Calculated properties

formula	space group	system	theory	remark	result	expt.
orthorhombic YbCrO3 (ytterbium chromite)	Pnma, #62	(010) slab, terminated by O over Cr	DFT-r2SCAN	-	work function 5.16 eV	-
rhombohedral SnPo	R3m, #160	-	DFT-HSE06	-	computed bandgap 0.19 eV	-
hexagonal ZrLa3P5	P6_3/mcm, #193	-	DFT-r2SCAN	-	Vzz at the La nucleus 8.03 ×10²¹ V/m²; La quadrupolar asymmetry parameter ηQ 0.57; size of the La NMR quadrupolar coupling CQ 40.0 MHz; highest-frequency La NQR line 8.28 MHz; Vzz at the Zr nucleus -4.00 ×10²¹ V/m²; Zr quadrupolar asymmetry parameter ηQ 0.00	-
tetragonal ZnNa2Ge2Se6	I4/mcm, #140	-	r2SCAN0	-	computed bandgap 3.33 eV	ZnNa2Ge2Se6 (tetragonal): band gap 2.36 eV
L21 InNi2U	-	-	DFT-r2SCAN	-	interband part of Im ε(ω) at a photon energy of 0.5 eV 96; interband part of Im ε(ω) at a photon energy of 0.75 eV 73; interband part of Im ε(ω) at a photon energy of 1 eV 38; interband part of Im ε(ω) at a photon energy of 1.25 eV 22; interband part of Im ε(ω) at a photon energy of 1.5 eV 18; interband part of Im ε(ω) at a photon energy of 2 eV 17	-
Y5MgS6	C2/m	-	DFT-r2SCAN	-	daylight transmission at 10 nm thickness 73 %; hyperbolic bandwidth 0.00 eV; mean ε2 over 800–2500 nm (interband only, no Drude term) 36	-
orthorhombic Ag4Y3Ge2Si2	Immm, #71	-	DFT-r2SCAN	-	Y 4d PDOS at EF (states/eV/Y atom) 0.35; Ag 4d PDOS at EF (states/eV/Ag atom) 0.054; Ge 4s PDOS at EF (states/eV/Ge atom) 0.007; Ge 4p PDOS at EF (states/eV/Ge atom) 0.096; Si 3p PDOS at EF (states/eV/Si atom) 0.26	-
monoclinic ZnMg2S3	Cc, #9	-	DFT-r2SCAN	-	average longitudinal optical (LO) phonon energy 49 meV	-
monoclinic CdMgRbF6	C2/m, #12	-	DFT-r2SCAN	-	average partial charge on rubidium by Bader partitioning 0.93 e; average partial charge on magnesium by Bader partitioning 1.79 e; average partial charge on cadmium by Bader partitioning 1.52 e; average partial charge on fluorine by Bader partitioning -0.71 e	-
orthorhombic Ga4NiTm	Cmcm, #63	-	DFT-r2SCAN	-	bulk elastic modulus 102 GPa	-
(001) tetragonal Sn6Ru4Sc surface	I-42m, #121	4.9 Å film	DFT-HSE06	doubtful: it includes the strain energy of another functional's geometry	surface energy σ 1.59 J/m^2	-
hexagonal Sn3Rh2Y3	P-62m, #189	-	DFT-r2SCAN	-	occupation n_4d per Y atom 2.1; centroid of the occupied Y 4d PDOS (EF = 0) -2.37 eV; occupation n_4d per Rh atom 8.5; centroid of the occupied Rh 4d PDOS (EF = 0) -2.22 eV; occupation n_5s per Sn atom 1.4; centroid of the occupied Sn 5s PDOS (EF = 0) -7.53 eV	-
orthorhombic ZnAgRbSe2	Cmme, #67	-	r2SCAN+rVV10	-	average partial charge on rubidium by Bader partitioning 0.83 e; average partial charge on silver by Bader partitioning 0.19 e; average partial charge on zinc by Bader partitioning 0.79 e; average partial charge on selenium by Bader partitioning -0.90 e	-
tetragonal ZnCu2Pt	I-4m2, #119	-	DFT-r2SCAN	-	interband part of Im ε(ω) at a photon energy of 3 eV 9.0; interband part of Im ε(ω) at a photon energy of 5 eV 6.1	-
TiPt2S2Se4	C2/m	-	HSE06+D3(BJ)	-	volume per atom 19.6 Å3/atom	-
trigonal InBiTeO6	P-31c, #163	-	DFT-r2SCAN	-	shear modulus G 61.9 GPa; modulus of elasticity 162 GPa; negative ratio of transverse to axial strain 0.31; volumetric mass density 7.32 g cm⁻³; hydrostatic bulk modulus 131 GPa; elastic anisotropy (universal index) 0.63	-
rhombohedral PtCoF6	R-3, #148	-	r2SCAN+U	-	hole effective density of states (Nv) at 300 K 2.1e+21 per cm³; VB1–VB2 splitting in the spin channel of the VBM 0.00 eV; magnitude of the VBM offset between spin channels 0.22 eV	-
rhombohedral VB2 (vanadium diboride)	R-3m, #166	+1.6% uniaxial strain along [0001], other dimensions held	DFT-HSE06	-	lowest zone-centre optic mode frequency (negative when imaginary) 280.3 cm⁻¹	-
defect chalcopyrite cadmium thiogallate	-	-	DFT-r2SCAN	-	formation energy -0.85 eV/atom	-
tetragonal AmOCl (americium oxychloride)	P4/nmm, #129	-	DFT-r2SCAN	-	L* (CIELAB colour) 43; CIELAB a* (+ red, − green) -1; CIE 1976 b* coordinate -4	-
triclinic C18H18Bi2Br6S4	P-1, #2	-	r2SCAN+rVV10 shifted to the HSE06 gap	-	direct absorption onset at α = 1 μm⁻¹ 3.05 eV; computed absorption onset relative to the band gap 0.04 eV; direct absorption onset at α = 10 μm⁻¹ 3.05 eV; α_dir(589 nm) 0.00 per μm; ideal solar cell efficiency for a 0.5 μm thick absorber with direct absorption only 4.0 %	-
tetragonal Ga4Ta2Sc	I4/mmm, #139	-	DFT-r2SCAN	-	density of states N(E) averaged over approximately EF ± 0.2 eV 0.352 states/eV per atom; shear modulus (VRH average) 80.28 GPa; isotropic Young's modulus in the Voigt–Reuss–Hill (VRH) scheme 201.8 GPa; elastic stiffness c11 215.6 GPa; elastic stiffness c12 118.0 GPa; elastic stiffness c13 75.29 GPa	-
rhombohedral Te (tellurium)	R-3, #148	substitutional N (N_{Te})	r2SCAN+rVV10 with HSE06 band edges	-	transition level ε(0/−1) measured from the VBM 0.00 eV; transition level ε(0/−1) measured down from the CBM 0.89 eV	-
rhombohedral Al3Co8Mn4Ge	R-3m, #166	-	DFT-r2SCAN	-	Mn 3d PDOS at EF (states/eV/Mn atom) 0.49; Co 3d PDOS at EF (states/eV/Co atom) 0.47; Al 3p PDOS at EF (states/eV/Al atom) 0.12; Ge 4s PDOS at EF (states/eV/Ge atom) 0.012; Ge 4p PDOS at EF (states/eV/Ge atom) 0.14	-